Formula, Symmetry, Case, Theory, Remark, Result
C4H8Li2O8, P-1, "O vacancy, site 2i at 0.47 0.02 0.72, in equilibrium with the phases into which the crystal would decompose", r²SCAN+rVV10 with HSE06 band edges, further charges may be stable, formation energy with Fermi level in mid gap 0.30 eV
Hf2Mo3Si, P63/mmc, -, r²SCAN, -, states at the Fermi level per eV per atom of its element (Hf 5d) 0.74; states at the Fermi level per eV per atom of its element (Mo 4d) 0.60; states at the Fermi level per eV per atom of its element (Si 3p) 0.21